Calculated properties

NdMn2O5 [Pbam, orthorhombic], temperature: 300 K / r2SCAN+U / intragrain lattice thermal conductivity along a for a grain size of 100 nm 4.7 W m-1 K-1 / grain-interior phonon thermal conductivity parallel to b at 100 nm grain size 6.5 W m-1 K-1 / lattice thermal conductivity κL of an individual 100 nm crystallite along the c axis 8.1 W m-1 K-1
Sr2In3Sn [Cm, monoclinic] / r²SCAN / ΔEf -0.58 eV per atom
Mn15Si26 [I-42d, tetragonal] / DFT-LDA / magnetic moment 0.00 μ_B/atom
LaTl5Po4 [C2/m, monoclinic] / r2SCAN+rVV10 / average Bader charge of La 1.64 e / average Bader charge of Tl 0.32 e / average Bader charge of Po -0.81 e
MgSn5O6 [P4mm, tetragonal], at 3 GPa / PBE0@PBE / theoretical bandgap energy 0.95 eV
Sr2GaAlSe5 [Cmc2_1, orthorhombic], fluorine-on-selenium substitution, at (0, 0.28, 0.02), Wyckoff 4a / HSE / trap level Et − Ev (+/0) 2.24 eV / trap depth Ec − Et (+/0) 0.03 eV
VSb(PO4)2 [P21/m] / HSE / largest sphere-integrated V moment magnitude 1.55 Bohr magnetons
film of TaN(11-20) (P-6m2) on Nb3Si(110) (P4_2/n) / r2SCAN+rVV10 / ideal work of separation (W_sep) 4.45 J/m2 / closest atomic contact across the interface 2.29 Å / Φ(film) − Φ(substrate) 0.32 eV
Li8USe6 [R-3] / r²SCAN / magnetic moment 0.00 μ_B/atom
La2Pd4AuGa3 [P-4m2, tetragonal] / r²SCAN / atomic volume 19.9 Å3/atom
LaScPd6 [P4/mmm, tetragonal] / r²SCAN / bulk elastic modulus 135 GPa
PdPtAl [Pnma, orthorhombic] / r²SCAN / Fermi-level density of states 0.32 per eV per atom